Crystal; Symmetry; System; Functional; Remark; Result
Fe2BiSbO8; Immm; -; PBEsol; -; total magnetic moment per atom 0.00 μB per atom
Cu2CdSiTeS3; Cm; -; HSE06+SOC; -; electrical conductivity per relaxation time σ/τ of the undoped material at 900 K 0.00019 ×10¹⁸ per Ω m s
amorphous Si63Mg37 oxide; -; -; r2SCAN+rVV10; a learned potential made the glass; "site-averaged Mg Born charge 2.03 e; site-averaged O Born charge -1.66 e; site-averaged Si Born charge 3.11 e"
palmierite-type tribarium phosphate; -; Cl on the O site, Wyckoff 6c, x = 0, y = 0, z = 0.33, in the chemical potential limit that most favors the defect; r2SCAN with HSE06 band edges; further charges may be stable; formation energy with the Fermi level at midgap 2.56 eV
Cu4Ag; I4/m; -; SOGGA; -; density of states within about 0.2 eV of the Fermi energy 0.303 states/eV per atom
Ag7ZnF12; R-3; -; r2SCAN; -; density of states at the Fermi level 0.29 per eV per atom
La2Ni2Sn; Cmmm; -; r2SCAN; -; "elastic constant C44 29.6 GPa; elastic constant C55 22.3 GPa; elastic constant C66 38.7 GPa"
Cd2Zn3S3Se2; R3m; -; PET-MAD-S 1.6 (machine-learned potential); -; lowest ω_opt(Γ) (< 0 if imaginary) 27.03 1/cm
MoRhPt; I4mm; -; OFR2; -; volume 14.6 Å³/atom
Na2H2Te; C2/c; -; r2SCAN; -; me* 0.36 mₑ
monoclinic Nb6C5(11-1)/tetragonal HfO2(101) stack; -; -; r2SCAN+rVV10; -; "shortest interatomic distance across the interface 2.07 Å; interface dipole (ID) -0.28 eV"
NaTlTe; P4/nmm; (2 0 1) slab; r2SCAN+rVV10; -; γ_surf 0.33 J/m²
monoclinic Ga2O3(100)/cubic Si(100) stack; -; -; r2SCAN+rVV10; -; shortest interatomic distance across the interface 1.64 Å
CsGdHgTe3; Cmcm; -; r2SCAN+rVV10; -; "nearest-neighbour Hg–Te distance 2.79 Å; nearest-neighbour Gd–Te distance 3.14 Å; nearest-neighbour Cs–Te distance 3.82 Å"
Y2Rh2Cu; Immm; -; PBEsol; without LO-TO splitting; highest optical phonon frequency at Γ 230 1/cm
Y2Pt3Cu; P63/mmc; -; r2SCAN; -; "charge-current spin polarization Pj (majority spin positive) 0.00 %; ħω_p (minimum over directions) 2.74 eV; largest principal value of the plasma frequency tensor 4.13 eV; resistivity–mean free path product 21.7 10⁻¹⁶ Ω m²; minimum ρλ over the transport axes 13.6 10⁻¹⁶ Ω m²; resistivity times electron mean free path along the axis where the product is largest 30.8 10⁻¹⁶ Ω m²"
Sr6GaSi2; Immm; -; r2SCAN; -; "elastic constant C11 50.9 GPa; elastic constant C12 12.9 GPa; elastic constant C13 10.7 GPa; elastic constant C22 45.5 GPa; elastic constant C23 10.0 GPa; elastic constant C33 62.2 GPa"
GaAlBP3; C2221; -; r2SCAN; -; "lowest ω_opt(Γ) (< 0 if imaginary) 126.2 1/cm; isotropic average of the lattice thermal conductivity tensor at room temperature 46.03 W/m-K; mean phonon thermal conductivity κph at room temperature, excluding phonon-isotope scattering 47.83 W/m-K"
LaCuAuGa2; Imm2; -; r2SCAN; -; "mean net atomic charge of La from Bader analysis 1.59 e; mean net atomic charge of Cu from Bader analysis -0.32 e; mean net atomic charge of Au from Bader analysis -1.00 e; mean net atomic charge of Ga from Bader analysis -0.13 e"
Li3PS4 (lithium orthothiophosphate); Pna21; gap: HSE06, wavelength: 193, period: 100, width: 30, height: 150; r2SCAN with the gap of HSE06, with independent particles; -; "index of refraction of the film at 193 nm 2.40; imaginary part of the film's refractive index at 193 nm 0.88"
Hf4TiN4; I4/m; -; r2SCAN; -; total magnetic moment per atom 0.04 μB per atom
Ca2GaGe3; Fmmm; -; r2SCAN; -; "absorption cross section per unit volume of a small sphere in water from 400 to 700 nm 14 μm²/μm³; absorption cross section per unit volume of a small sphere in water from 700 to 1350 nm 9.8 μm²/μm³"
SiC; -; N migration by the interstitial mechanism, 3C, charge +1, unpaired electrons: 2; HSE06; "If the spin changes on the way, to 0 unpaired electrons, the barrier in r2SCAN could be as low as 1.42 eV; If the spin changes on the way, to 0 unpaired electrons, the barrier in HSE06 could be as low as 1.19 eV; this method missed its lab check"; 3D migration barrier 2.71 eV
RbK2CrO4; Fmm2; -; r2SCAN+U; -; "hole effective mass along the a axis 8.1 mₑ; mh* (∥ c) 18 mₑ; hole mass along the b-axis 44 mₑ"
Sr4FeRuO8; Cmmm; -; r2SCAN+U; -; total magnetic moment per atom 0.00 μB per atom
beta-tricalcium dinitride; -; Si on the N site; DD-RSH-CAM; -; "transition level ε(+1/0) measured from the VBM 0.89 eV; donor ionization energy (+1/0) 1.13 eV"
Th2C; R-3m; -; r2SCAN; -; total magnetic moment per atom 0.06 μB per atom
KGd2NbO6; C2/m; -; r2SCAN; -; "principal component of the electric field gradient at the potassium site 2.52 ×10²¹ V/m²; electric field gradient asymmetry η at the potassium nucleus 0.54; magnitude of CQ(K) 3.68 MHz; max. NQR freq. (K) 1.93 MHz; principal component of the electric field gradient at the niobium site 8.82 ×10²¹ V/m²; electric field gradient asymmetry η at the niobium nucleus 0.02"
TiMnFePt; F-43m; (110) surface, 8.5 Å film; LDA; -; work function 4.89 eV
Ba3LaAg4; P4/mmm; (1 1 0) slab, 8.3 Å thick; HSE06; doubtful: it includes the strain energy of another functional's geometry; γ_surf 0.48 J/m²
PuIF; P4/nmm; -; r2SCAN+rVV10; -; "principal component of the electric field gradient at the iodine site -3.78 ×10²¹ V/m²; electric field gradient asymmetry η at the iodine nucleus 0.00; magnitude of CQ(I) 62.9 MHz; max. NQR freq. (I) 18.9 MHz; principal component of the electric field gradient at the fluorine site -0.89 ×10²¹ V/m²; electric field gradient asymmetry η at the fluorine nucleus 0.00"
MnCoPtAl; F-43m; under biaxial strain of +1% in the (110) plane; TPSS; -; total magnetic moment per atom 1.25 μB per atom